Calculated properties

Se_Si substitutional impurity at the NiSi₂(110)∥Si(110) interface, 1.59×10¹⁴ per cm² by r2SCAN (remark: an idealized interface; this method failed its lab check) => electron barrier 0.22 eV, hole barrier 0.56 eV
WIr₃/AlGaN₂(0001) interface by r²SCAN with HSE06 band edges (remark: this method failed its lab check) => electron barrier 2.33 eV, hole barrier 1.85 eV